DFT results

Hf₂TiTaAl₃ in P6mm by fully quasi-harmonic phonons in HSE06 (with r²SCAN's k-mesh correction) → directionally averaged coefficient of linear thermal expansion at 300 K from HSE06 within the full quasiharmonic approximation 7.7 10⁻⁶/K